DFT results

- Sc3GeSe2 (space group Immm): derived from r2SCAN and from the RPA on formation and cohesion (on r2SCAN's orbitals) excess of the RPA's formation energy over the functional's 0.063 eV per atom